At the r²SCAN level, Fe1 Mn7 (No. 229) shows a shear modulus G of 59 GPa and a tensile modulus of 147 GPa.
At the PBEsol level, As1 Ir1 La1 (No. 109) (+2% (100) biaxial strain) shows a cell volume per atom of 21.9 Å³/atom.
At the r2SCAN+rVV10 level, Rh1 S6 Te2 (No. 12) shows a density of states at the Fermi level of 0.16 per eV per atom.
According to PBEsol+DMFT, Co4 Pd1 (No. 166) has a largest long-lived d-shell local moment in the paramagnetic state of 1.035 μ_B, a maximum instantaneous local moment of a d shell of 1.701 μ_B and a quasiparticle mass renormalization of 2.469.
At the r²SCAN level, In1 Mg7 Sn2 (No. 139) shows an In 5s partial density of states at the Fermi level per eV per In atom of 0.025, an In 5p partial density of states at the Fermi level per eV per In atom of 0.11, a Sn 5s partial density of states at the Fermi level per eV per Sn atom of 0.012 and a Sn 5p partial density of states at the Fermi level per eV per Sn atom of 0.069.
At the derived from AMSET without the carriers' screening of phonons (r2SCAN's bands fitted to HSE06's, with spin-orbit coupling), and from the phonons' Boltzmann equation (r2SCAN) level, CuHgZnGaTe4 (I-4) (temperature: 300) shows a peak p-type ZT at 900 K with the lattice thermal conductivity scaled from 300 K of 1.37.
At the HSE06 level, Ta_Hf in hafnia (No. 29) (remark: further charges may be stable) shows a ZPL energy for hole capture by the 0 charge state of 4.57 eV, an E_rel (h⁺ capture at q = 0) of 0.94 eV, an avg. phonon energy (h⁺ capture at q = 0) of 77 meV, a Huang–Rhys factor S (lower bound, hole capture, q = 0) of 12.3, a classical nonradiative hole-trapping barrier (defect charge 0 before capture) of 3.48 eV and a peak photon energy emitted if hole capture by the 0 charge state is radiative of 3.63 eV.
At the MACE-MPA-0 (machine-learned potential) level, Bi4 Ge1 Mg2 Pb1 (No. 82) (remark: without LO-TO splitting) shows a highest-frequency Γ mode without LO–TO splitting of 244 1/cm.